First-principles data

crystal & space group & method & Eb^BSE (lowest singlet exciton) [eV] & singlet–triplet energy gap ΔEST [meV] \\
\hline
tetragonal Rb₁₆PdGe₇Cl₄₆ & I4/mmm & the Bethe-Salpeter equation (on r²SCAN's bands) & 2.019 & 543.7 \\